According to r2SCAN meta-GGA, USc2NbC4 (P2/m) has a barycentre of the filled part of the C 2p band referenced to the Fermi energy of -2.63 eV.

At the r2SCAN meta-GGA level, RuCo2Zr3 (Cmmm) shows a saturation magnetisation μ_0M_s of 0.24 T and an electron spin polarisation at εF of 53 %.

According to r²SCAN+D3(BJ)-ATM, CuLuO2 (P63/mmc) (-0.5% biaxial strain in the (10-10) plane) (remark: without LO-TO splitting) has a highest Γ-point phonon frequency of 759 cm^-1.

According to r²SCAN+rVV10, wurtzite-type BeO(10−10) with a Nb(110) overlayer (remark: this method failed a lab check: a work of adhesion's change between two substrates) has a work of interfacial separation per unit area of 1.04 J/m2, a W_adh (upper limit 2 × metal surface energy) of 1.04 J/m2 and a contact angle θ of 126 degrees.